DFT results

Compound & Space group & Method & DOS effective mass of electrons in the n region [m_0] & Computed E_g^dir − E_g [eV] \\
\hline
AlSiP & R3m & HSE06 with spin-orbit coupling & 1.63 & 0.84 \\